Simulation summary

Crystal	Method	Remark	Undoped Seebeck coefficient at room temperature [uV/K]	Undoped Seebeck coefficient at 600 K [uV/K]	Undoped Seebeck coefficient at 900 K [uV/K]
NaCl-type neodymium mononitride	r²SCAN + spin-orbit coupling	The undoped crystal's own electrons and holes change the coefficient by 10 μV/K or more up to 10¹⁹ per cm³ at 300 K, up to 10²⁰ at 600 K and up to 10²⁰ at 900 K, and the second set's often at heavier doping and lower temperature too. Those values, of which some even have their sign reversed, hang on the gap, and on giving electrons and holes the same relaxation time. r2SCAN usually makes a gap too narrow. In the DFT code and without spin-orbit coupling, HSE06 gives these bands a gap of 0.58 eV	-109	-57	-34